tetragonal Ta$_{2}$Rh in I4/mcm by r²SCAN => cell volume V 204.3 Å³, number of formula units Z 4, volume per atom 17.03 Å³
orthorhombic potassium pentafluorotellurate in Pnma by r²SCAN => cell volume V 470.4 Å³, number of formula units Z 4
orthorhombic MnMo$_{2}$Al$_{3}$ in Cmmm by r²SCAN (remark: not the ground state) => cell volume V 176.3 Å³, number of formula units Z 2, volume per atom 14.70 Å³
Y2Ga7 in P-3m1 by r²SCAN => cell volume V (Z = 1) 170.0 Å³, volume per atom 18.89 Å³
orthorhombic Hf$_{2}$Zn$_{3}$Ga in Pmm2 by MACE-MPA-0 (machine-learned potential) => cell volume V 101.1 Å³, number of atoms in the cell 6
monoclinic Na$_{2}$InAlGe$_{4}$ in Cc by r2SCAN+rVV10 => cell volume V 713.9 Å³, number of formula units Z 4
chalcopyrite copper aluminium diselenide by GGA-PBE => cell volume V (16 atoms) 355.7 Å³
orthorhombic iron monoaluminide in Pnma by r²SCAN (remark: doubtful) => cell volume V 102.1 Å³, number of atoms in the cell 8, volume per atom 12.76 Å³
trigonal Ga$_{6}$P$_{2}$BiSb$_{3}$ in P3m1 by vdW-DF-C09 => cell volume V 322.0 Å³, number of formula units Z 1, volume per atom 26.83 Å³
orthorhombic Mg$_{3}$ZnO$_{4}$ in Cmmm by r²SCAN => cell volume V 300.8 Å³, number of formula units Z 4
CaSn3 in Pm-3m by r2SCAN+rVV10 => cell volume V (Z = 1) 104.6 Å³, volume per atom 26.16 Å³
tetragonal ordered Ti$_{0.75}$Zr$_{0.25}$O$_{2}$ in I-42m by MACE-MPA-0 (machine-learned potential) => cell volume V 259.4 Å³, number of atoms in the cell 24, volume per atom 10.81 Å³
monoclinic PtTe$_{2}$O$_{8}$ in C2/m by rev-vdW-DF2 (remark: doubtful: two programs disagree under rev-vdW-DF2) => cell volume V 328.5 Å³, number of formula units Z 2
Sr3AsBr3 in Pm-3m by r²SCAN => cell volume V (Z = 1) 244.6 Å³
rhombohedral nickel disulfide in R-3m by r2SCAN+D3(BJ) (remark: doubtful: it relaxed to a cell whose proportions differ from the given one's by over 8%) => cell volume V (hexagonal axes, 9 atoms) 164.7 Å³
Mg2ScN in R-3m by r2SCAN+D3(BJ) => cell volume V (hexagonal axes) 206.4 Å³, number of atoms in the cell 12
hexagonal ZrMoN$_{2}$ in P-6m2 by GGA-PBEsol => cell volume V 50.26 Å³, number of formula units Z 1
rhombohedral SnSi$_{3}$C$_{4}$ in R3m by GFN1-xTB (tight binding) => cell volume V (hexagonal axes) 307.5 Å³, number of formula units Z 3
orthorhombic RbY(TeO$_{3}$)$_{2}$ in Pnma by vdW-DF3-opt2 => cell volume V 697.6 Å³, number of formula units Z 4, volume per atom 17.44 Å³
rhombohedral Li$_{6}$AlSi in R-3m by GGA-PBE => cell volume V (hexagonal axes, Z = 6) 744.0 Å³
monoclinic Pb$_{5}$CdTe$_{6}$ in C2/m by GGA-PBE => cell volume V 822.3 Å³, number of atoms in the cell 24
rutile-type silicon dioxide by rigid-ion Morse (force field) => cell volume V (6 atoms) 50.12 Å³
trigonal LiMnScF$_{6}$ in P-31c by r2SCAN+U => cell volume V 213.1 Å³, number of formula units Z 2
tetragonal mercury(II) oxide in I4/m by r²SCAN => cell volume V 316.4 Å³, number of formula units Z 8